compound, symmetry, functional, result
Cu2ZrS3, "Cc, monoclinic", DFT (PBEsol), unit cell volume (Z = 4) 462.7 Å³; volume per atom 19.28 Å³
W3Ir, "Pm-3n, cubic", hybrid DFT (HSE06), conventional cell volume 123.3 Å³; number of formula units Z 2; volume per atom 15.41 Å³
CoAlGe, "Pnma, orthorhombic", DFT (r2SCAN), unit cell volume 169.3 Å³; number of formula units Z 4
Zn4GeSi3Sb8, P-4, MACE-MPA-0+D3(BJ) (machine-learned potential), cell volume V (16 atoms) 440.3 Å³
MnCo3, Pm-3m, DFT (r2SCAN), volume of the unit cell 46.84 Å³; number of formula units Z 1
SrPtCd, "Pnma, orthorhombic", r2SCAN+rVV10, conventional cell volume 285.8 Å³; number of atoms in the cell 12
Ba2ZnCuAl6, R-3m, HISS, "conventional cell volume (hexagonal axes, 30 atoms) 701.3 Å³"
Rb3LuF6, "P2_1/c, monoclinic", DFT (r2SCAN), cell volume V (Z = 2) 408.4 Å³
Hg3Sn, "Pm-3m, cubic", DFT (PBEsol), volume of the conventional unit cell 94.72 Å³; number of formula units Z 1; volume per atom 23.68 Å³
BiTaO4, "Cmmm, orthorhombic", DFT (r2SCAN), volume of the unit cell (12 atoms) 170.4 Å³; volume per atom 14.20 Å³
BaAlInSe2Te2, "Ama2, orthorhombic", r2SCAN+D3(BJ)-ATM, volume of the unit cell 942.5 Å³; number of formula units Z 4
NaGaTe2, "P-4m2, tetragonal", hybrid DFT (HSE06), cell volume (4 atoms) 137.2 Å³; volume per atom 34.30 Å³
In5Sn, "C2/m, monoclinic", DFT (PBEsol), unit cell volume (12 atoms) 309.3 Å³; volume per atom 25.77 Å³
TiN, P63/mmc, GFN1-xTB (tight binding), unit cell volume (Z = 4) 78.58 Å³
La2YNpO8, "P2/m, monoclinic", DFT (r2SCAN), unit-cell volume (Z = 1) 167.6 Å³; volume per atom 13.97 Å³
InBr, Cmcm, r2SCANh, unit cell volume (Z = 4) 262.6 Å³